Crystal; Space group; Theory; Result
triclinic SrCaAs2O7; #2; r2SCAN meta-GGA; "electronic permittivity 2.99; ionic permittivity 7.05; refractive index 1.73; birefringence 0.037; reflectance below the gap 0.072; electronic polarisability 14.7 Å³ per formula unit"
monoclinic InNb3O9; #4; HSE06 hybrid DFT; "electronic permittivity 4.99; refractive index 2.23; birefringence 0.041; reflectance below the gap 0.145; electronic polarisability 21.5 Å³ per formula unit"
RbBiO2; C2/c; HSE06 hybrid DFT; "electronic permittivity 3.57; refractive index 1.89; birefringence 0.294; reflectance below the gap 0.095; electronic polarisability 9.40 Å³ per formula unit"
monoclinic Nd2O2(O2); #12; r2SCAN meta-GGA; "electronic permittivity 4.05; ionic permittivity 9.02; refractive index 2.01; birefringence 0.083; reflectance below the gap 0.113; electronic polarisability 10.5 Å³ per formula unit"
α-Li3VF6; -; r2SCAN+U and HSE06; "electronic permittivity 2.13; ionic permittivity 5.36; refractive index 1.46; birefringence 0.035; reflectance below the gap 0.035; electronic polarisability 6.56 Å³ per formula unit"
K2RuCl6; C2/m; HSE06 hybrid DFT; "electronic permittivity 3.43; refractive index 1.85; birefringence 0.060; reflectance below the gap 0.089; electronic polarisability 24.0 Å³ per formula unit"
ZnAl2Te4; I-4; HSE06 hybrid DFT; "electronic permittivity 7.18; refractive index 2.68; birefringence 0.010; reflectance below the gap 0.208; electronic polarisability 34.2 Å³ per formula unit"
monoclinic KGdP4O12; #15; HSE06 hybrid DFT; "electronic permittivity 2.55; refractive index 1.60; birefringence 0.011; reflectance below the gap 0.053; electronic polarisability 19.4 Å³ per formula unit"